At the r2SCAN+rVV10 level, amorphous Al77Hf23 oxynitride with 6% N (remark: a learned potential made the glass) shows a ρ of 5.023 g/cc, a Young's modulus E of 164.295 GPa, an avg. CN of cations of 5.009, an average nearest-neighbor bond length of 1.905 angstrom and a formation energy of -3.215 eV atom⁻¹.